Calculated properties

Q: What does HSE06 hybrid DFT give for conduction-band electrons in potassium erbium sulfide (KErS2) in R-3m?
A: The peak relaxation-time-normalized power factor at 300 K is 12 ×10¹⁰ W/(m K² s), the peak relaxation-time-normalized power factor at 600 K is 34 ×10¹⁰ W/(m K² s) and the peak relaxation-time-normalized power factor at 900 K is 62 ×10¹⁰ W/(m K² s).

Q: What does r²SCAN + spin-orbit coupling give for holes in Mg2HfO4 in C2/m?
A: The peak relaxation-time-normalized power factor at 300 K is 9.3 ×10¹⁰ W/(m K² s), the peak relaxation-time-normalized power factor at 600 K is 34 ×10¹⁰ W/(m K² s) and the peak relaxation-time-normalized power factor at 900 K is 54 ×10¹⁰ W/(m K² s).

Task: estimate the HSE06 + spin-orbit coupling result for conduction-band electrons in Rb2Cr2O7 (rubidium dichromate) in C2/c (remark: The electrons are so heavy that they may hop rather than move in bands, which the calculation assumes).
Answer: peak relaxation-time-normalized power factor at 300 K 5.2 ×10¹⁰ W/(m K² s), peak relaxation-time-normalized power factor at 600 K 4.9 ×10¹⁰ W/(m K² s) and peak relaxation-time-normalized power factor at 900 K 4.1 ×10¹⁰ W/(m K² s)

Task: estimate the r²SCAN + spin-orbit coupling result for holes in LaOBr in P4/nmm.
Answer: peak relaxation-time-normalized power factor at 300 K 13 ×10¹⁰ W/(m K² s), peak relaxation-time-normalized power factor at 600 K 32 ×10¹⁰ W/(m K² s) and peak relaxation-time-normalized power factor at 900 K 47 ×10¹⁰ W/(m K² s)

Task: estimate the HSE06 + spin-orbit coupling result for holes in Bi2S3 in R-3c.
Answer: peak relaxation-time-normalized power factor at 300 K 5.1 ×10¹⁰ W/(m K² s), peak relaxation-time-normalized power factor at 600 K 12 ×10¹⁰ W/(m K² s) and peak relaxation-time-normalized power factor at 900 K 19 ×10¹⁰ W/(m K² s)

Task: estimate the HSE06 + spin-orbit coupling result for p-type carriers in potassium magnesium oxide (K6MgO4) in P6_3mc.
Answer: peak relaxation-time-normalized power factor at 300 K 5.5 ×10¹⁰ W/(m K² s), peak relaxation-time-normalized power factor at 600 K 7.2 ×10¹⁰ W/(m K² s) and peak relaxation-time-normalized power factor at 900 K 7.6 ×10¹⁰ W/(m K² s)

Q: What does HSE06 + spin-orbit coupling give for conduction-band electrons in CaYCuSeS2 in Cmcm?
A: The peak relaxation-time-normalized power factor at 300 K is 4.7 ×10¹⁰ W/(m K² s), the peak relaxation-time-normalized power factor at 600 K is 13 ×10¹⁰ W/(m K² s) and the peak relaxation-time-normalized power factor at 900 K is 23 ×10¹⁰ W/(m K² s).

Q: What does r²SCAN + spin-orbit coupling give for conduction-band electrons in tin selenide (SnSe5) in C2/m (remark: The undoped crystal's own electrons and holes change the coefficient by 10 μV/K or more up to 10¹⁸ per cm³ at 600 K and up to 10¹⁹ at 900 K, and the second set's often at heavier doping and lower temperature too. Those values hang on the gap, and on giving electrons and holes the same relaxation time. r2SCAN usually makes a gap too narrow. HSE06 gives these bands a gap of 0.76 eV)?
A: The peak relaxation-time-normalized power factor at 300 K is 8.2 ×10¹⁰ W/(m K² s), the peak relaxation-time-normalized power factor at 600 K is 26 ×10¹⁰ W/(m K² s) and the peak relaxation-time-normalized power factor at 900 K is 48 ×10¹⁰ W/(m K² s).

Q: What does r²SCAN + spin-orbit coupling give for holes in PbSnTe2 in R3m (remark: The undoped crystal's own electrons and holes change the coefficient by 10 μV/K or more up to 10¹⁹ per cm³ at 300 K, up to 10²⁰ at 600 K and up to 10²⁰ at 900 K, and the second set's often at heavier doping and lower temperature too. Those values, of which some even have their sign reversed, hang on the gap, and on giving electrons and holes the same relaxation time. r2SCAN usually makes a gap too narrow. HSE06 gives these bands a gap of 0.16 eV)?
A: The peak thermoelectric power factor per relaxation time at 300 K for a thermopower magnitude of 100 μV/K or more is 9.0 ×10¹⁰ W/(m K² s).

Task: estimate the r²SCAN + spin-orbit coupling result for conduction-band electrons in zinc aluminum oxide (ZnAl10O16) in R3m.
Answer: peak relaxation-time-normalized power factor at 300 K 2.6 ×10¹⁰ W/(m K² s), peak relaxation-time-normalized power factor at 600 K 7.3 ×10¹⁰ W/(m K² s) and peak relaxation-time-normalized power factor at 900 K 13 ×10¹⁰ W/(m K² s)

Task: estimate the HSE06 + spin-orbit coupling result for electrons in Mg2OsH6 in Fm-3m.
Answer: peak relaxation-time-normalized power factor at 300 K 22 ×10¹⁰ W/(m K² s), peak relaxation-time-normalized power factor at 600 K 61 ×10¹⁰ W/(m K² s) and peak relaxation-time-normalized power factor at 900 K 110 ×10¹⁰ W/(m K² s)

Q: What does HSE06 + spin-orbit coupling give for electrons in Cu2ZnSnSe4 in I-42m?
A: The peak thermoelectric power factor per relaxation time at 300 K for a thermopower magnitude of 100 μV/K or more is 1.1 ×10¹⁰ W/(m K² s), the peak thermoelectric power factor per relaxation time at 600 K for a thermopower magnitude of 100 μV/K or more is 5.4 ×10¹⁰ W/(m K² s) and the peak thermoelectric power factor per relaxation time at 900 K for a thermopower magnitude of 100 μV/K or more is 21 ×10¹⁰ W/(m K² s).

Q: What does HSE06 + spin-orbit coupling give for p-type carriers in AgSc(CO3)2 in C2/c (remark: The holes are so heavy that they may hop rather than move in bands, which the calculation assumes)?
A: The peak relaxation-time-normalized power factor at 300 K is 8.1 ×10¹⁰ W/(m K² s), the peak relaxation-time-normalized power factor at 600 K is 7.9 ×10¹⁰ W/(m K² s) and the peak relaxation-time-normalized power factor at 900 K is 7.0 ×10¹⁰ W/(m K² s).

Task: estimate the HSE06 + spin-orbit coupling result for p-type carriers in AgAlSiSe4 in I-4.
Answer: peak relaxation-time-normalized power factor at 300 K 19 ×10¹⁰ W/(m K² s), peak relaxation-time-normalized power factor at 600 K 39 ×10¹⁰ W/(m K² s) and peak relaxation-time-normalized power factor at 900 K 47 ×10¹⁰ W/(m K² s)

Q: What does HSE06 + spin-orbit coupling give for conduction-band electrons in ordered CuTe0.5Se1.5 in Cc?
A: The peak relaxation-time-normalized power factor at 300 K is 5.4 ×10¹⁰ W/(m K² s), the peak relaxation-time-normalized power factor at 600 K is 16 ×10¹⁰ W/(m K² s) and the peak relaxation-time-normalized power factor at 900 K is 25 ×10¹⁰ W/(m K² s).

Q: What does r²SCAN + spin-orbit coupling give for conduction-band electrons in copper hafnium telluride (Cu4HfTe4) in I-42m (remark: The undoped crystal's own electrons and holes change the coefficient by 10 μV/K or more up to 10¹⁸ per cm³ at 900 K, and the second set's often at heavier doping and lower temperature too. Those values hang on the gap, and on giving electrons and holes the same relaxation time. r2SCAN usually makes a gap too narrow. HSE06 gives these bands a gap of 1.88 eV)?
A: The peak relaxation-time-normalized power factor at 300 K is 11 ×10¹⁰ W/(m K² s), the peak relaxation-time-normalized power factor at 600 K is 26 ×10¹⁰ W/(m K² s) and the peak relaxation-time-normalized power factor at 900 K is 40 ×10¹⁰ W/(m K² s).